First-principles data

compound; symmetry; functional; remark; result
calcite-type VBO3; -; GGA-PBE; -; "unit cell volume (hexagonal axes) 273.0 Å³; number of atoms in the cell 30; volume per atom 9.100 Å³"
LiBeN; Pnma; r²SCAN; -; "unit cell volume 103.8 Å³; number of formula units Z 4; volume per atom 8.650 Å³"
KScZr2O6; P4/mmm; r²SCAN; -; cell volume V (Z = 1) 134.9 Å³
Zr2InN; R3m; HSE06; -; "cell volume (hexagonal axes) 207.9 Å³; number of formula units Z 3"
Sr6La2Al5Ta3O24; R-3m; r²SCAN; -; "unit-cell volume (hexagonal axes) 1390 Å³; number of formula units Z 3"
Ca2PH; P3m1; vdW-DF-cx; -; volume of the unit cell (4 atoms) 96.33 Å³
ScGe2SbSe5; Cm; optB88-vdW; -; "cell volume 473.4 Å³; number of atoms in the cell 18; volume per atom 26.30 Å³"
MgAu3; P6_3/mmc; PET-OMat-S (machine-learned potential); -; "cell volume 142.1 Å³; number of atoms in the cell 8"
Ba5SrLa2In8; I4/mmm; GGA-PBEsol; -; "volume of the conventional unit cell 1092 Å³; number of formula units Z 2; volume per atom 34.12 Å³"
CrNi12Si3; P4/mmm; r²SCAN; -; cell volume V (16 atoms) 168.5 Å³
rock-salt ScN; -; GGA-PBEsol; -; "unit cell volume 89.08 Å³; number of formula units Z 4; volume per atom 11.14 Å³"
Ti3MoC4; P63/mmc; r²SCAN; -; "unit cell volume 161.8 Å³; number of atoms in the cell 16; volume per atom 10.11 Å³"
ZnTe; F-43m; SOGGA; -; "cell volume V 220.7 Å³; number of formula units Z 4; volume per atom 27.59 Å³"
SrLaIr4; F-43m; HSE06; -; unit-cell volume (24 atoms) 451.6 Å³
NaOsO3; P21/m; r²SCAN; -; "unit-cell volume 216.8 Å³; number of atoms in the cell 20"
ZrRhGa5; P4/mmm; r²SCAN; -; unit cell volume (7 atoms) 117.7 Å³
Sc2InSe; P63/mmc; r²SCAN; -; "unit cell volume 180.2 Å³; number of formula units Z 2; volume per atom 22.52 Å³"
SrTe2; I4/mcm; r²SCAN; -; cell volume V (Z = 4) 422.7 Å³
TiSi2; Fm-3m; GGA-PBE; -; "volume of the conventional unit cell 210.4 Å³; number of formula units Z 4"
InNiSb; F-43m; r2SCAN+rVV10; -; unit cell volume (12 atoms) 237.1 Å³
D024 HfPd3; -; r²SCAN; -; unit cell volume (16 atoms) 251.7 Å³
Ta2AuAl; Cmm2; GGA-PBEsol; -; "volume of the conventional unit cell 134.1 Å³; number of formula units Z 2"
Ti9ZnAl2; P4/mmm; r²SCAN; -; "volume of the conventional unit cell 197.3 Å³; number of atoms in the cell 12; volume per atom 16.44 Å³"
BaPt3P; P4mm; HSE06; doubtful: it relaxed to a cell whose proportions differ from the given one's by over 8%; "volume of the unit cell (Z = 1) 97.88 Å³; volume per atom 19.58 Å³"
beta-WO3; Pbcn; HSE06; -; volume of the unit cell (Z = 8) 443.8 Å³
RbCl2; I4/mmm; GGA-PBEsol; -; "unit cell volume 408.8 Å³; number of atoms in the cell 12"
CdCrRh4Ga2; P4/mmm; HISS; -; unit cell volume (8 atoms) 112.7 Å³
BaSrTe2; P4/mmm; GGA-PBEsol; -; "unit-cell volume 156.8 Å³; number of formula units Z 1"
Ca2NiIrO6; P21/c; r²SCAN; -; unit-cell volume (20 atoms) 224.6 Å³
CsNaPdSe2; Imm2; LDA; -; volume of the unit cell (10 atoms) 270.9 Å³
LaCo2Ge2; I4/mmm; GGA-PBEsol; -; "unit cell volume (10 atoms) 165.4 Å³; volume per atom 16.54 Å³"
InAlSe3; Cc; r²SCAN; -; "unit cell volume 554.8 Å³; number of formula units Z 4; volume per atom 27.74 Å³"